[r2SCAN+rVV10] BaZrSe3 (Fddd): unit cell volume (Z = 16) = 2534 Å³
[PET-OMat-S (machine-learned potential)] PrTiO2S (P4/mmm) (remark: not the ground state): unit cell volume = 76.21 Å³, number of atoms in the cell = 5
[r2SCANh] BeHg4S5 (I-4): unit cell volume = 457.8 Å³, number of atoms in the cell = 20
[SevenNet-0 (machine-learned potential)] RuIrCu3Al5 (Cm): unit cell volume = 292.1 Å³, number of formula units Z = 2